HfNI (space group R-3m)
functional: MACE-MPA-0+D3(BJ) (machine-learned potential)
cell volume (hexagonal axes): 368.3 Å³
number of atoms in the cell: 18

YP3 (space group R-3m)
functional: r2SCAN+rVV10
cell volume (hexagonal axes): 517.7 Å³
number of formula units Z: 6
volume per atom: 21.57 Å³

ZrZnO3 (space group Pnma)
functional: DFT-PBEsol
cell volume: 226.8 Å³
number of formula units Z: 4

GaBr2I (space group P-1)
functional: BEEF-vdW
cell volume: 336.7 Å³
number of atoms in the cell: 8

MgNi2AgSc4 (space group R-3m)
functional: HISS
cell volume (hexagonal axes): 442.1 Å³
number of atoms in the cell: 24
volume per atom: 18.42 Å³

AlAu2Sc (space group Fm-3m)
functional: DFT (r2SCAN)
cell volume: 281.0 Å³
number of formula units Z: 4
volume per atom: 17.56 Å³

Au2MgSc (space group P4/mmm)
functional: DFT (r2SCAN)
cell volume (Z = 1): 74.00 Å³
volume per atom: 18.50 Å³

TaP (space group I4_1md)
functional: DFT-PBEsol
cell volume (Z = 4): 123.6 Å³

NbK2O3F (space group I4mm)
functional: DFT (r2SCAN)
cell volume (Z = 2): 214.6 Å³

Ag8LuCsSb4 (space group C2/m)
functional: DFT (r2SCAN)
cell volume: 664.2 Å³
number of atoms in the cell: 28

ZrSn2Se6 (space group R-3)
functional: optB88-vdW
cell volume (hexagonal axes, 27 atoms): 737.2 Å³

In3AlPd2 (space group Pn-3m)
functional: DFT (LDA)
cell volume: 236.9 Å³
number of formula units Z: 2